formula  symmetry  theory  magnetic moment [μB per formula unit]
Yb2Ta6C7  #164  r2SCAN meta-GGA  0.00
LiBa3Re2O9  #164  r2SCAN meta-GGA  0.00